Computed values

RbEuSiS4 (space group P212121), at 300 K; r2SCAN+rVV10; lattice thermal conductivity 0.80 W/m·K; lattice thermal conductivity κ_pure of isotopically pure material 0.81 W/m·K; κ_lat (grain size 100 nm) 0.64 W/m·K; phonon thermal diffusivity Dph 0.57 mm²/s; heat capacity at constant volume (Cv) 1.42 MJ/(m³ K); anharmonic linewidth/frequency (heat-capacity-weighted, %) 2.6
Rh₃CuAl₄ (space group P4/mmm, tetragonal); MS1; N(E) within ~0.2 eV of EF 0.220 states/eV per atom
RaSn₃S₄ (space group Pm, monoclinic); r2SCAN+rVV10; shortest Sn–S bond length 2.51 Å; shortest Ra–S bond length 3.18 Å
Hf4AlC2Bi (space group P-6m2); r2SCAN; DOS(EF) (with SOC) 0.27 per eV per atom
FeB-type YNi (space group Pnma, orthorhombic); r2SCAN; shear modulus 24 GPa; modulus of elasticity 65 GPa
HfNi₂Pt (space group P4/mmm, tetragonal); r2SCAN; bulk modulus B 216 GPa
ordered Cs₀.₆Na₀.₄Br (space group Immm, orthorhombic); r2SCAN with spin–orbit coupling; spin splitting of the valence band 0.00 meV; VB spin-splitting coefficient α 0.00 eV Å; magnitude of the conduction-band spin splitting 0.00 meV; conduction band spin splitting parameter αc 0.00 eV Å
Si₅C (space group P3m1, trigonal), (0001) in-plane biaxial strain of -1.6%; r2SCAN (remark: without LO-TO splitting); ω_max(Γ) 734 cm^-1
Au₃Bi (space group P6₃/mmc, hexagonal); HSE06; computed bandgap 0.00 eV
Sc₂Te₃ (space group R3̄, rhombohedral), 600 K; r2SCAN+rVV10; lattice thermal conductivity along the a axis 1.9 W/m·K; LTC along the b-axis 1.9 W/m·K; lattice thermal conductivity along the c axis 1.5 W/m·K
Na₂Ba₅Sr₁₀Si₃₂ (space group P1, triclinic); HSE06; computed bandgap 1.23 eV
CaAgVO₄ (space group Pnma, orthorhombic), (001) face, half a plane of O termination above half a plane of O, Ag, V, 2 O, Ca, Ca, 2 O, V, Ag and 2 O, from the bulk band edges; r2SCAN; surface ionisation energy 6.54 eV